When K₂Co₃(P₂O₇)₂·2H₂O [P2₁/c, monoclinic] is calculated with r2SCAN+U, the magnetization M is 0.00 μB per atom. When the (11-20) surface of Sc4Zn3Al [R-3m] (9.4 Å film) is calculated with PBEsol, the surface energy per unit area is 1.49 J m⁻². We ran r2SCAN+U on Ca₂CrNb₂O₈ [P1̄, triclinic] and found that its Pugh's ductility index (B/G) is 2.42, its compressional wave velocity is 5.74 km/s, its transverse sound velocity is 2.96 km/s, its mean sound velocity vm is 3.31 km/s, its characteristic Debye temperature Θ is 424 K and its minimum lattice thermal conductivity κ_min is 1.2 W/(m K). We ran r2SCAN+U on TaWO₄ [Cmmm, orthorhombic] and found that its enthalpy of formation is -2.54 eV/atom. We ran r²SCAN on Y₄InN₃ [P6₃/mmc, hexagonal] and found that its computed bandgap is 0.00 eV. We ran PBEsol on NaLi2Au3C6 [R32] and found that its ε(0) is 8.1. We ran a learned potential on non-crystalline Te₆₂Ge₃₈ and found that its mass density is 5.394 g/cm3, its total atom concentration is 30.440 atoms/nm³ and its mean number of nearest neighbours per atom is 2.893. We ran r2SCAN+rVV10 with HSE06 band edges on a tetragonal BaSrTi₂O₆(100) [perovskite (110)]/half-Heusler DyNiSb(110) stack (remark: 4f levels left out) and found that its valence band lineup (BaSrTi₂O₆ measured from DyNiSb) is -3.11 eV and its conduction band lineup (BaSrTi₂O₆ measured from DyNiSb) is -0.24 eV. When TiMn₃Ga₂C₂ [P3m1, trigonal] is calculated with r2SCAN + SOC, the magnetization due to electron spin is 0.38 T. We ran r²SCAN on Rh7In3 [C2/m] and found that its reflectance at 450 nm is 64 %, its reflectance at 550 nm is 62 %, its reflectance at 633 nm is 67 % and its reflectance at 650 nm is 68 %. When BaCuSn₂ [Cmcm, orthorhombic] is calculated with r²SCAN, the mean Ba Bader volume is 27.7 Å3, the mean Cu Bader volume is 18.8 Å3 and the mean Sn Bader volume is 31.6 Å3. We ran r²SCAN on V₂AlC [R3̄m, rhombohedral] and found that its worst-axis ρ0λ is 25.3 ×10⁻¹⁶ Ω m². When p-type transport in Sc₆MoO₁₂ [R3̄, rhombohedral] is calculated with r2SCAN + SOC, the Seebeck coefficient (1e+18 cm⁻³ doping, 600 K) is 793 μV/K, the Seebeck coefficient (1e+19 cm⁻³ doping, 600 K) is 595 μV/K, the Seebeck coefficient (1e+20 cm⁻³ doping, 600 K) is 397 μV/K and the Seebeck coefficient (1e+21 cm⁻³ doping, 600 K) is 205 μV/K. When ScRh₃Al₂ [P3̄m1, trigonal] is calculated with r²SCAN, the elastic stiffness constant C11 is 322 GPa, the elastic stiffness constant C12 is 124 GPa, the elastic stiffness constant C13 is 123 GPa, the elastic stiffness constant C33 is 319 GPa, the elastic stiffness constant C44 is 102 GPa and the elastic stiffness constant C14 is -3.1 GPa. When ScMg2In [Amm2] is calculated with r²SCAN, the occupation n_3d per Sc atom is 2.1, the occupied Sc 3d band center relative to the Fermi level is -1.26 eV, the occupation n_5s per In atom is 1.4, the occupied In 5s band center relative to the Fermi level is -5.84 eV, the occupation n_5p per In atom is 3.1 and the occupied In 5p band center relative to the Fermi level is -2.54 eV. We ran r2SCAN+rVV10 on C8H24AsInSi2 [P-1] and found that its energy above the hull (EAH) is 79 meV atom⁻¹, its cohesive energy per atom is 3.89 eV/atom and its ρ is 1.68 g/cm3.